We ran Boltzmann equation in r²SCAN+rVV10 on NaAgIn2Se4 (space group P2/c) and found that its r2SCAN Boltzmann-transport lattice thermal conductivity anisotropy (highest/lowest direction) at room temperature is 1.44, its lattice thermal conductivity along the least conductive direction at room temperature (BTE, r2SCAN) is 0.69 W/m-K, its ⟨Γ/ω⟩ (phonon BTE, r2SCAN, 300 K) is 6.69 % and its isotropic average of the lattice thermal conductivity tensor at room temperature (Boltzmann transport, r2SCAN meta-GGA) is 0.88 W/m-K.

When CdIn2SnAs4 (space group I-42m) is calculated with Boltzmann equation in r²SCAN+rVV10 (remark: without scattering by electrons), the r2SCAN Boltzmann-transport lattice thermal conductivity anisotropy (highest/lowest direction) at room temperature is 1.04, the lattice thermal conductivity along the least conductive direction at room temperature (BTE, r2SCAN) is 12.10 W/m-K and the direction-averaged lattice thermal conductivity κL at room temperature from dispersion-corrected r2SCAN is 12.43 W/m-K.

We ran Boltzmann equation in r²SCAN+rVV10 on VS3 (space group P21/m) (remark: without scattering by spins) and found that its r2SCAN Boltzmann-transport lattice thermal conductivity anisotropy (highest/lowest direction) at room temperature is 10.54, its lattice thermal conductivity along the least conductive direction at room temperature (dispersion-corrected r2SCAN) is 1.25 W/m-K and its isotropic average of the lattice thermal conductivity tensor at room temperature (Boltzmann transport, r2SCAN meta-GGA) is 7.91 W/m-K.

When Tm2C2Te (space group C2/c) is calculated with Boltzmann equation in r²SCAN+rVV10 (remark: without scattering by electrons; metallic, and in good metals electrons carry most of the heat; the lattice part leaves out scattering by electrons, so may be too high), the r2SCAN Boltzmann-transport lattice thermal conductivity anisotropy (highest/lowest direction) at room temperature is 1.47, the lattice thermal conductivity along the least conductive direction at room temperature (BTE, r2SCAN) is 2.15 W/m-K and the direction-averaged lattice thermal conductivity κL at room temperature from dispersion-corrected r2SCAN is 2.6 W/m-K.